First-principles data

1. strontium copper scandium telluride SrCuScTe3 (Cmcm, no. 63): r²SCAN+rVV10 unit cell volume (Z = 4) 659.8 Å³